Calculated properties

We ran r²SCAN+rVV10 on Cs3PdBr5 (P4/mbm) and found that its m*_DOS (electrons) is 13 m_e, its CB effective density of states at 300 K is 1.2e+21 cm^-3, its CB1–CB2 separation is 0.00 eV, its m_h* is 4.6 m_e, its hole density-of-states effective mass is 11 m_e and its effective density of states in the valence band at 300 K is 8.7e+20 cm^-3.
When C5H5Cl2N3 (Iba2) is calculated with r²SCAN+rVV10, the m*_DOS (electrons) is 8.6 m_e, the CB effective density of states at 300 K is 6.3e+20 cm^-3, the CB1–CB2 separation is 0.00 eV, the m_h* is 3.2 m_e, the hole density-of-states effective mass is 4.9 m_e and the effective density of states in the valence band at 300 K is 2.7e+20 cm^-3.
When C16H14S2 (P-1) is calculated with r²SCAN+rVV10, the m*_DOS (electrons) is 3.3 m_e, the CB effective density of states at 300 K is 1.5e+20 cm^-3, the CB1–CB2 separation is 0.00 eV, the m_h* is 4.4 m_e, the hole density-of-states effective mass is 4.0 m_e and the effective density of states in the valence band at 300 K is 2e+20 cm^-3.
When Ba2LaBiO6 (I4/m) is calculated with DFT-r2SCAN, the m*_DOS (electrons) is 0.77 m_e, the CB effective density of states at 300 K is 1.7e+19 cm^-3, the CB1–CB2 separation is 3.35 eV, the m_h* is 1.9 m_e, the hole density-of-states effective mass is 5.5 m_e and the effective density of states in the valence band at 300 K is 3.3e+20 cm^-3.